DFT results

With r2SCAN, we obtain for MnV2O4 (Fd-3m) a total spin moment of 3.00 μB/formula unit.
Calculations on Cl6MnPb (Pmma) with HSE03 (remark: another spin order may be lower) yield a total spin moment of 4.00 μB/formula unit.
With r2SCAN+rVV10, we obtain for BaGaLuO2Se2 (Pnma) a total spin moment of 0.00 μB/formula unit.
Calculations on CoFe (R-3m) with PBEsol yield a total spin moment of 4.02 μB/formula unit.
Calculations on Ti4NiAg (P4/mmm) with r2SCAN+rVV10 (remark: the magnetic order is undecided) yield a total spin moment of 0.00 μB/formula unit.
Calculations on Fe2NiPd5 (I4/mmm) with r2SCAN (remark: another spin order may be lower) yield a total spin moment of 9.19 μB/formula unit.
With r2SCAN, we obtain for layered perovskite MoO4Sr2 (I4/mmm) a total spin moment of 0.00 μB/formula unit.
With PBEsol, we obtain for WTe2 (Pmn21) a total spin moment of 0.00 μB/formula unit.
With PBE, we obtain for Cu7Pd (Im-3m) a total spin moment of 0.00 μB/formula unit.
With r2SCAN, we obtain for C2ErNb (R-3m) (remark: another spin order may be lower) a total spin moment of 2.94 μB/formula unit.
With r2SCAN, we obtain for As2CsLu3Se2 (R-3m) a total spin moment of 0.00 μB/formula unit.
With SOGGA, we obtain for Ir2CoPdSi2 (P3m1) (remark: another spin order may be lower) a total spin moment of 0.71 μB/formula unit.